According to PET-MAD-S 1.6+D3(BJ) (machine-learned potential), Fr2KI3 (space group P-3m1) (P-3m1 order with 17% unlike pairs) has an energy relative to the P-3m1 order with 33% unlike pairs of -1.039 meV/atom.